HSE06 hybrid DFT run on lanthanum silver indium fluoride LaAg2InF8 (space group P2/m) finished: calculated smallest valence-to-conduction band separation at the same k-point = 3.77 eV, calculated Eg (with SOC) = 3.60 eV
r2SCAN meta-GGA run on La-Fe-Ag compound La4FeAg2 (space group C2/m), under 6 GPa pressure finished: a = 10.99 angstrom, b-axis length = 5.139 angstrom, c-axis lattice parameter = 6.309 angstrom, density ρ = 8.150 g/cm3, mean nearest-neighbor separation = 2.640 angstrom, Fe-site bond length averaged over the 8 nearest neighbours = 2.751 angstrom